DFT results

PBEsol gives PbSn4SeTe4 (I4mm) (+2% biaxial strain in the (100) plane) a cell volume per atom of 31.5 Å3/atom.